Zr₂NpK₃Te₆ (P-1)
functional: r2SCAN+rVV10
occupation n_3p per K atom: 6.0
barycentre of the filled part of the K 3p band referenced to the Fermi energy: -15.37 eV
occupation n_6d per Np atom: 2.2
occupation n_5f per Np atom: 4.2
barycentre of the filled part of the Np 5f band referenced to the Fermi energy: -1.39 eV
occupation n_4d per Zr atom: 2.9

Tl2AgGaF6 (Fm-3m)
functional: r²SCAN
occupation n_4s per Ga atom: 0.4
mean energy of the filled gallium 4s states measured from the valence band edge: -7.13 eV
occupation n_4p per Ga atom: 0.6
mean energy of the filled gallium 4p states measured from the valence band edge: -5.35 eV
occupation n_2p per F atom: 5.6
mean energy of the filled fluorine 2p states measured from the valence band edge: -3.78 eV